DFT results

Task: estimate the optB86b-vdW result for Mg2Si2Te3 (#166).
Answer: atomic volume 26 Å³/atom

Q: What does PET-OMAD-S (machine-learned potential) give for Cu2CdSiS2Te2 (Fmm2)?
A: The atomic volume is 23 Å³/atom.